Calculated properties

Task: estimate the r²SCAN+rVV10 result for LaSnTe [P4/nmm].
Answer: wavelength of the dip in reflectivity 560 nm and reflectance R(λ$_{dip}$) 29 %

Task: estimate the DFT (PBEsol) result for Fe1 Na1 P2 Ru1 [#22] (F222 site ordering) (remark: doubtful: it relaxed to a cell whose proportions differ from the given one's by over 8%).
Answer: formation energy -0.58 eV atom⁻¹

Task: estimate the DFT (r2SCAN) result for BaLaSn$_{2}$O$_{6}$ [Fm$\bar{3}$m].
Answer: V/N 14.5 Å³/atom

Task: estimate the r²SCAN with HSE06 band edges result for Sn on In's site in In3GaP4 [P-43m] (in the growth that favours it most).
Answer: formation energy in the +1 charge state with the Fermi level at the valence band maximum -0.84 eV and formation energy in the 0 charge state with the Fermi level at the valence band maximum 0.72 eV

Task: estimate the r²SCAN+rVV10 result for the (0 0 1) surface of SnI$_{2}$ (tin(II) iodide) [C2/m] (terminated by a half layer of Sn over I, from the bulk band edges).
Answer: surface electron affinity (EA) 3.52 eV

Task: estimate the r²SCAN with spin–orbit coupling result for electrons as charge carriers in high-temperature barium metasilicate.
Answer: thermoelectric power at 600 K and a carrier density of 1e+18 cm⁻³ -479 uV/K, thermoelectric power at 600 K and a carrier density of 1e+19 cm⁻³ -284 uV/K and thermoelectric power at 600 K and a carrier density of 1e+20 cm⁻³ -115 uV/K

Task: estimate the MS2 result for NdTe2 [P4/nmm].
Answer: formation energy -1.35 eV atom⁻¹

Q: What does DFT (r2SCAN) give for Ba$_{2}$RhSn$_{6}$ [P$\bar{3}$m1]?
A: The Drude plasma frequency is 3.11 eV, the RMS Fermi velocity is 4.98 ×10⁵ m/s, the ρλ is 27.7 ×10⁻¹⁶ Ω m², the ω$_{p}$,min is 3.10 eV, the maximum plasma frequency is 3.14 eV and the resistivity × MFP along the best axis is 27.5 ×10⁻¹⁶ Ω m².

Task: estimate the r²SCAN+rVV10 result for RbCeAgS$_{3}$ [Cmcm].
Answer: ΔE(VB1–VB2) 0.00 eV

Q: What does DFT (r2SCAN) give for CaAlB14 [Imma]?
A: The magnitude of the Al quadrupole coupling constant is 13.8 MHz and the highest ν$_{NQR}$(Al) is 3.75 MHz.

Task: estimate the EAM (force field) result for AgAl$_{3}$(1 0 0) surface [Pmmn] (7.3-Å-thick slab).
Answer: surface energy per unit area 1.08 J/m²

Q: What does DFT (r2SCAN) give for LiAlTe$_{2}$ (lithium aluminum telluride) [I$\bar{4}$2d]?
A: The V/N is 30.2 Å³/atom.